cubic Sc4Ru7Ge6 (Im-3m) was studied in r2SCAN, where its total magnetic moment equals 0.00 μB per formula unit.